{"compound": "AgPO3", "space_group": "P21/c", "system": "Eu incorporated on the Ag sublattice (Eu_Ag), optimal growth conditions for forming the defect", "method": "r2SCAN with HSE06 band edges", "remark": "further charges may be stable", "energy of formation for net charge +2 with the electron chemical potential at the VBM [eV]": -0.48, "energy of formation for net charge +1 with the electron chemical potential at the VBM [eV]": 0.76, "energy of formation for net charge 0 with the electron chemical potential at the VBM [eV]": 4.41}
{"compound": "β-LaS2", "system": "Cl incorporated on the S sublattice (Cl_S), Wyckoff position 8d at (0.13, 0.57, 0.24), chemical potential limit that minimizes the defect formation energy", "method": "r2SCAN with HSE06 band edges", "energy of formation for net charge +1 with the electron chemical potential at the VBM [eV]": -0.14, "energy of formation for net charge 0 with the electron chemical potential at the VBM [eV]": 1.14}
{"compound": "Sc2GeSe4", "space_group": "Fd-3m", "system": "Zr incorporated on the Sc sublattice (Zr_Sc), optimal growth conditions for forming the defect", "method": "r2SCAN+rVV10 with HSE06 band edges", "remark": "further charges may be stable", "energy of formation for net charge +1 with the electron chemical potential at the VBM [eV]": 0.18, "energy of formation for net charge 0 with the electron chemical potential at the VBM [eV]": 1.26, "energy of formation for net charge -1 with the electron chemical potential at the VBM [eV]": 2.19}
{"compound": "Li2(OH)I", "space_group": "Pnma", "system": "interstitial I, in the growth that favours it most", "method": "r2SCAN with HSE06 band edges", "energy of formation for net charge +1 with the electron chemical potential at the VBM [eV]": 0.68, "energy of formation for net charge 0 with the electron chemical potential at the VBM [eV]": 2.33, "energy of formation for net charge -1 with the electron chemical potential at the VBM [eV]": 4.30}
{"compound": "Ga2SiSe", "space_group": "I-42d", "system": "Se monovacancy (V_Se), optimal growth conditions for forming the defect", "method": "r2SCAN with HSE06 band edges", "remark": "further charges may be stable", "energy of formation for net charge +2 with the electron chemical potential at the VBM [eV]": 1.12, "energy of formation for net charge +1 with the electron chemical potential at the VBM [eV]": 1.77, "energy of formation for net charge 0 with the electron chemical potential at the VBM [eV]": 2.19, "energy of formation for net charge -1 with the electron chemical potential at the VBM [eV]": 3.38, "energy of formation for net charge -2 with the electron chemical potential at the VBM [eV]": 4.52}
{"compound": "Cu3GaAl2Se6", "space_group": "C2", "system": "Ga on Al's site, site 2a at 0 0.5 0, in the growth that favours it most", "method": "r2SCAN with HSE06 band edges", "energy of formation for net charge 0 with the electron chemical potential at the VBM [eV]": 0.00, "energy of formation for net charge -1 with the electron chemical potential at the VBM [eV]": 2.92}
{"compound": "YScO3", "space_group": "Ibca", "system": "Y on Sc's site, site 8c at 0.46 0 0.25, in the growth that favours it most", "method": "r2SCAN with HSE06 band edges", "remark": "further charges may be stable", "energy of formation for net charge 0 with the electron chemical potential at the VBM [eV]": -0.07, "energy of formation for net charge -1 with the electron chemical potential at the VBM [eV]": 5.11}
{"compound": "Al2TeSe2", "space_group": "I41md", "system": "Te monovacancy (V_Te), optimal growth conditions for forming the defect", "method": "r2SCAN+rVV10 with HSE06 band edges", "remark": "further charges may be stable", "energy of formation for net charge +2 with the electron chemical potential at the VBM [eV]": 1.02, "energy of formation for net charge +1 with the electron chemical potential at the VBM [eV]": 1.71, "energy of formation for net charge 0 with the electron chemical potential at the VBM [eV]": 1.92, "energy of formation for net charge -1 with the electron chemical potential at the VBM [eV]": 4.33, "energy of formation for net charge -2 with the electron chemical potential at the VBM [eV]": 7.28}
{"compound": "La4SiO8", "space_group": "Pnma", "system": "interstitial Si, in the growth that favours it most", "method": "r2SCAN with HSE06 band edges", "remark": "further charges may be stable", "energy of formation for net charge +4 with the electron chemical potential at the VBM [eV]": -10.29, "energy of formation for net charge +3 with the electron chemical potential at the VBM [eV]": -6.59, "energy of formation for net charge +2 with the electron chemical potential at the VBM [eV]": -3.93, "energy of formation for net charge 0 with the electron chemical potential at the VBM [eV]": 3.86}
{"compound": "Ca5Ga6O14", "space_group": "Cmc21", "system": "Mn on Ga's site, site 8b at 0.14 0.15 0.74, in the growth that favours it most", "method": "r2SCAN with HSE06 band edges", "energy of formation for net charge +4 with the electron chemical potential at the VBM [eV]": -2.32, "energy of formation for net charge +2 with the electron chemical potential at the VBM [eV]": -3.08, "energy of formation for net charge +1 with the electron chemical potential at the VBM [eV]": -1.49, "energy of formation for net charge -1 with the electron chemical potential at the VBM [eV]": 4.61, "energy of formation for net charge -2 with the electron chemical potential at the VBM [eV]": 10.07}
{"compound": "K2Te3", "space_group": "Pnma", "system": "N on Te's site, site 4c at 0.02 0.25 0.7, in the growth that favours it most", "method": "r2SCAN+rVV10 with HSE06 band edges", "energy of formation for net charge -1 with the electron chemical potential at the VBM [eV]": 4.71}
{"compound": "defect chalcopyrite ZnGa2Te4", "space_group": "I-4", "system": "Si on Ga's site, site 2b at 0 0 0.5, in the growth that favours it most", "method": "r2SCAN+rVV10 with HSE06 band edges", "energy of formation for net charge +1 with the electron chemical potential at the VBM [eV]": -0.23, "energy of formation for net charge 0 with the electron chemical potential at the VBM [eV]": 1.38, "energy of formation for net charge -1 with the electron chemical potential at the VBM [eV]": 2.76}
{"compound": "ZnAl2GeN4", "space_group": "I-42m", "system": "Al antisite on the Zn site (Al_Zn), in equilibrium with the host's decomposition products", "method": "r2SCAN with HSE06 band edges", "energy of formation for net charge +1 with the electron chemical potential at the VBM [eV]": -2.06, "energy of formation for net charge 0 with the electron chemical potential at the VBM [eV]": 2.12}
{"compound": "high-temperature clinoenstatite (MgSiO3)", "space_group": "C2/c", "system": "Si interstitial (Si_i), optimal growth conditions for forming the defect", "method": "r2SCAN with HSE06 band edges", "remark": "further charges may be stable", "energy of formation for net charge +3 with the electron chemical potential at the VBM [eV]": -4.82, "energy of formation for net charge +2 with the electron chemical potential at the VBM [eV]": -2.42, "energy of formation for net charge +1 with the electron chemical potential at the VBM [eV]": 2.13, "energy of formation for net charge 0 with the electron chemical potential at the VBM [eV]": 6.26}
{"compound": "Os2Si3", "space_group": "Pbcn", "system": "As incorporated on the Si sublattice (As_Si), Wyckoff position 8d at (0.13, 0.4, 0.4), chemical potential limit that minimizes the defect formation energy", "method": "r2SCAN with HSE06 band edges", "energy of formation for net charge +1 with the electron chemical potential at the VBM [eV]": -0.16, "energy of formation for net charge 0 with the electron chemical potential at the VBM [eV]": 1.26}
{"compound": "LiBa2ReN4", "space_group": "P21/m", "system": "Tb incorporated on the Li sublattice (Tb_Li), optimal growth conditions for forming the defect", "method": "r2SCAN with HSE06 band edges", "remark": "further charges may be stable", "energy of formation for net charge +2 with the electron chemical potential at the VBM [eV]": -2.90, "energy of formation for net charge +1 with the electron chemical potential at the VBM [eV]": -0.29, "energy of formation for net charge 0 with the electron chemical potential at the VBM [eV]": 2.48}
{"compound": "Ca2PtSnO6", "space_group": "P21/c", "system": "F on O's site, site 4e at 0.14 0.2 0.45, in the growth that favours it most", "method": "r2SCAN with HSE06 band edges", "remark": "further charges may be stable", "energy of formation for net charge +1 with the electron chemical potential at the VBM [eV]": 0.09, "energy of formation for net charge 0 with the electron chemical potential at the VBM [eV]": 2.03}
{"compound": "Na2PbI4", "space_group": "Cmmm", "system": "Na on Pb's site, in the growth that favours it most", "method": "r2SCAN+rVV10 with HSE06 band edges", "remark": "further charges may be stable", "energy of formation for net charge -1 with the electron chemical potential at the VBM [eV]": 2.22}
{"compound": "3R-WSe2", "system": "Se antisite on the W site (Se_W), optimal growth conditions for forming the defect", "method": "r2SCAN+rVV10 with HSE06 band edges", "energy of formation for net charge +2 with the electron chemical potential at the VBM [eV]": 3.55, "energy of formation for net charge +1 with the electron chemical potential at the VBM [eV]": 2.88, "energy of formation for net charge 0 with the electron chemical potential at the VBM [eV]": 2.92, "energy of formation for net charge -1 with the electron chemical potential at the VBM [eV]": 3.66, "energy of formation for net charge -2 with the electron chemical potential at the VBM [eV]": 4.92, "energy of formation for net charge -3 with the electron chemical potential at the VBM [eV]": 6.99}
{"compound": "orthorhombic AgGaS2", "system": "Si incorporated on the Ga sublattice (Si_Ga), optimal growth conditions for forming the defect", "method": "r2SCAN with HSE06 band edges", "energy of formation for net charge +1 with the electron chemical potential at the VBM [eV]": -0.79, "energy of formation for net charge 0 with the electron chemical potential at the VBM [eV]": 1.56, "energy of formation for net charge -1 with the electron chemical potential at the VBM [eV]": 4.18}
{"compound": "Sr2TbAlSe5", "space_group": "Cmc21", "system": "Zr on Tb's site, in the growth that favours it most", "method": "r2SCAN+rVV10 with HSE06 band edges", "remark": "further charges may be stable", "energy of formation for net charge +1 with the electron chemical potential at the VBM [eV]": -1.58, "energy of formation for net charge 0 with the electron chemical potential at the VBM [eV]": 0.18, "energy of formation for net charge -1 with the electron chemical potential at the VBM [eV]": 3.00}
{"compound": "α-PbO2-type GeO2", "system": "Ge monovacancy (V_Ge), optimal growth conditions for forming the defect", "method": "r2SCAN with HSE06 band edges", "remark": "further charges may be stable", "energy of formation for net charge +1 with the electron chemical potential at the VBM [eV]": 6.98, "energy of formation for net charge 0 with the electron chemical potential at the VBM [eV]": 8.59, "energy of formation for net charge -1 with the electron chemical potential at the VBM [eV]": 10.41, "energy of formation for net charge -2 with the electron chemical potential at the VBM [eV]": 12.54, "energy of formation for net charge -3 with the electron chemical potential at the VBM [eV]": 14.76, "energy of formation for net charge -4 with the electron chemical potential at the VBM [eV]": 17.71}
{"compound": "α-Ge3N4", "system": "Ge monovacancy (V_Ge), Wyckoff position 6c at (0.09, 0.83, 0.3), chemical potentials set by the host's decomposition phases", "method": "r2SCAN with HSE06 band edges", "remark": "further charges may be stable", "energy of formation for net charge -4 with the electron chemical potential at the VBM [eV]": 17.93}
{"compound": "SiB3", "space_group": "Imma", "system": "B monovacancy (V_B), 8h position, fractional coordinates 0, 0.07, 0.73, optimal growth conditions for forming this defect", "method": "r2SCAN with HSE06 band edges", "remark": "further charges may be stable", "energy of formation for net charge +1 with the electron chemical potential at the VBM [eV]": 3.17, "energy of formation for net charge -1 with the electron chemical potential at the VBM [eV]": 4.09}
{"compound": "Y6SeO12", "space_group": "R-3", "system": "La incorporated on the Y sublattice (La_Y), in equilibrium with the host's decomposition products", "method": "r2SCAN with HSE06 band edges", "remark": "further charges may be stable", "energy of formation for net charge 0 with the electron chemical potential at the VBM [eV]": 0.84, "energy of formation for net charge -1 with the electron chemical potential at the VBM [eV]": 3.88, "energy of formation for net charge -2 with the electron chemical potential at the VBM [eV]": 6.21, "energy of formation for net charge -3 with the electron chemical potential at the VBM [eV]": 9.18, "energy of formation for net charge -4 with the electron chemical potential at the VBM [eV]": 11.58}
{"compound": "NH4MgPO4·6H2O", "space_group": "Pmn21", "system": "O vacancy, site 2a at 0 0.45 0.28, in equilibrium with the phases into which the crystal would decompose", "method": "r2SCAN+rVV10 with HSE06 band edges", "remark": "further charges may be stable", "energy of formation for net charge +2 with the electron chemical potential at the VBM [eV]": -3.26, "energy of formation for net charge 0 with the electron chemical potential at the VBM [eV]": 1.47}
{"compound": "cubic RuSe2", "system": "O incorporated on the Se sublattice (O_Se), optimal growth conditions for forming the defect", "method": "r2SCAN with HSE06 band edges", "remark": "further charges may be stable", "energy of formation for net charge +4 with the electron chemical potential at the VBM [eV]": 0.59, "energy of formation for net charge +3 with the electron chemical potential at the VBM [eV]": 0.73, "energy of formation for net charge +1 with the electron chemical potential at the VBM [eV]": 1.52, "energy of formation for net charge 0 with the electron chemical potential at the VBM [eV]": 1.88}
{"compound": "Cs2LiAl3F12", "space_group": "R-3m", "system": "F interstitial (F_i), optimal growth conditions for forming the defect", "method": "r2SCAN with HSE06 band edges", "energy of formation for net charge +1 with the electron chemical potential at the VBM [eV]": 0.90, "energy of formation for net charge 0 with the electron chemical potential at the VBM [eV]": 2.62, "energy of formation for net charge -1 with the electron chemical potential at the VBM [eV]": 5.48}
{"compound": "CuInW2O8", "space_group": "C2/c", "system": "F incorporated on the O sublattice (F_O), Wyckoff position 8f (0.13, 0.32, 0.1), at the chemical potential limit most favorable to the defect", "method": "r2SCAN with HSE06 band edges", "energy of formation for net charge +1 with the electron chemical potential at the VBM [eV]": 0.36, "energy of formation for net charge 0 with the electron chemical potential at the VBM [eV]": 1.58, "energy of formation for net charge -1 with the electron chemical potential at the VBM [eV]": 2.95}
{"compound": "Cu2HgSiSe2S2", "space_group": "Fmm2", "system": "S monovacancy (V_S), optimal growth conditions for forming the defect", "method": "r2SCAN with HSE06 band edges", "energy of formation for net charge +2 with the electron chemical potential at the VBM [eV]": 0.75, "energy of formation for net charge +1 with the electron chemical potential at the VBM [eV]": 1.84, "energy of formation for net charge 0 with the electron chemical potential at the VBM [eV]": 1.08, "energy of formation for net charge -1 with the electron chemical potential at the VBM [eV]": 2.45, "energy of formation for net charge -2 with the electron chemical potential at the VBM [eV]": 4.00}
{"compound": "Ag3VSe3S", "space_group": "R3m", "system": "Se interstitial (Se_i), optimal growth conditions for forming the defect", "method": "r2SCAN+rVV10 with HSE06 band edges", "energy of formation for net charge +2 with the electron chemical potential at the VBM [eV]": 1.50, "energy of formation for net charge +1 with the electron chemical potential at the VBM [eV]": 1.35}
{"compound": "SrTiO3", "space_group": "P4mm", "system": "Sr antisite on the Ti site (Sr_Ti), optimal growth conditions for forming the defect", "method": "r2SCAN with HSE06 band edges", "remark": "further charges may be stable; By its imaginary polar vibration the perfect crystal would distort at 0 K, and these numbers are for the undistorted form", "energy of formation for net charge -1 with the electron chemical potential at the VBM [eV]": 6.08, "energy of formation for net charge -2 with the electron chemical potential at the VBM [eV]": 6.70}